According to DFT-r2SCAN, MnAuHg (space group P4/nmm) has a unit cell volume (Z = 2) of 110.8 Å³. At the HSE06+D3 level, Si2H (space group R-3m) shows a cell volume V (hexagonal axes) of 297.9 Å³ and a number of formula units Z of 6. At the AM05 level, Au$_4$In$_7$Sb (space group P$\bar{4}$3m) shows a unit cell volume (Z = 1) of 284.1 Å³. At the DFT-PBE level, Sc$_2$FeCoRh$_2$ (space group C2/m) shows a unit cell volume of 183.5 Å³ and a number of atoms in the cell of 12. According to revPBE, rhombohedral GaF$_3$ has a unit cell volume (hexagonal axes, 24 atoms) of 316.3 Å³. According to r2SCAN+rVV10, Y$_7$Ir$_2$Se$_2$ (space group Imm2) has a cell volume (Z = 2) of 545.4 Å³. According to DFT-PBEsol, SbO2 (space group I41/amd) has a volume of the unit cell of 185.0 Å³, a number of atoms in the cell of 12 and a volume per atom of 15.42 Å³. According to PET-MAD-S 1.6 (machine-learned potential), RaNaSF (space group P4/nmm) has a unit-cell volume (Z = 2) of 191.5 Å³. At the DFT-r2SCAN level, Zr$_3$SiC (space group Cmcm) shows a cell volume V of 345.2 Å³ and a number of atoms in the cell of 20. At the DFT-PBEsol level, InB3P3As (space group Cm) shows a volume of the conventional unit cell of 242.6 Å³ and a number of formula units Z of 2. At the DFT (LDA) level, ZrHfN$_2$ (space group P4/mmm) shows a conventional cell volume of 45.26 Å³, a number of formula units Z of 1 and a volume per atom of 11.31 Å³. According to DFT-HSE06, AlHTe (space group Pmn2$_1$) has a unit-cell volume (Z = 2) of 166.6 Å³ and a volume per atom of 27.76 Å³.